Compound; Symmetry; Theory; Result
Mn5Fe2Co3; P4/mmm; MEAM (force field); "modulus of rigidity (Hill average) 48.69 GPa; E_VRH 133.2 GPa; elastic stiffness constant C11 185.5 GPa; elastic stiffness constant C12 165.1 GPa; elastic stiffness constant C13 149.8 GPa; elastic stiffness constant C33 216.3 GPa"
cubic holmium phosphide (HoP); Fm-3m, No. 225; DFT (r2SCAN); "ε2^inter(0.5 eV) 0.91; ε2^inter(0.75 eV) 1.8; ε2^inter(1 eV) 9.2; ε2^inter(1.25 eV) 11; ε2^inter(1.5 eV) 12; ε2^inter(2 eV) 10"